{"formula": "Cr2 Te4 Tl1", "sg": "C2/m", "xc": "r2SCAN+rVV10", "conventional cell volume [Å³]": 423.1, "number of atoms in the cell": 14}
{"formula": "quartz (SiO2)", "sg": "P3221", "xc": "DFT (r2SCAN)", "cell volume V (9 atoms) [Å³]": 113.7, "volume per atom [Å³]": 12.63}
{"formula": "C2 Ni6 S2 Sc1", "sg": "Pm", "xc": "DFT (LDA)", "unit cell volume (11 atoms) [Å³]": 133.9}
{"formula": "Cr12 Ga1 Sn2", "sg": "I4/m", "xc": "hybrid DFT (HSE06)", "cell volume [Å³]": 372.5, "number of atoms in the cell": 30}
{"formula": "Fe5 Ni7", "sg": "C2/m", "xc": "DFT (r2SCAN)", "conventional cell volume [Å³]": 266.6, "number of atoms in the cell": 24}
{"formula": "As2 Cd1 Li2 Mg1", "sg": "P-4m2", "xc": "hybrid DFT (HSE06)", "unit cell volume (6 atoms) [Å³]": 120.3}
{"formula": "Nb5Mo3", "sg": "P4/mmm", "xc": "DFT (PBEsol)", "volume of the unit cell (Z = 1) [Å³]": 132.7}
{"formula": "N1 Pt1 V3", "sg": "Pm-3m", "xc": "DFT (PBEsol)", "volume of the unit cell [Å³]": 58.77, "number of atoms in the cell": 5}
{"formula": "Ag1 Cl6 Co1 Na2", "sg": "P-3m1", "xc": "PET-OMat-S (machine-learned potential)", "volume of the conventional unit cell [Å³]": 269.9, "number of formula units Z": 1}
{"formula": "C20H8F10O4", "sg": "P-1", "xc": "r2SCAN+rVV10", "volume of the unit cell [Å³]": 433.4, "number of formula units Z": 1}
{"formula": "Mn1 Ni1 O6 Ti2", "sg": "R3", "xc": "DFT (r2SCAN)", "remark": "not the ground state", "conventional cell volume (hexagonal axes) [Å³]": 311.2, "number of formula units Z": 3}
{"formula": "Cd3SeTe2", "sg": "P-3m1", "xc": "DFT (PBE)", "unit cell volume [Å³]": 163.2, "number of formula units Z": 1}
{"formula": "Cd2 Hg3 S6 Zn1", "sg": "Cm", "xc": "r2SCAN+D4", "volume of the unit cell [Å³]": 584.7, "number of atoms in the cell": 24}
{"formula": "Ag2 Ba1 Te2", "sg": "P-3m1", "xc": "r2SCAN+rVV10", "volume of the unit cell (Z = 1) [Å³]": 153.8}
{"formula": "Ag2VO2(PO4)", "sg": "C2/m", "xc": "DFT (PBE)", "unit-cell volume [Å³]": 520.8, "number of atoms in the cell": 40}
{"formula": "I2 La2 Sn1", "sg": "P-3m1", "xc": "r2SCAN+D3(BJ)", "unit cell volume (5 atoms) [Å³]": 202.7}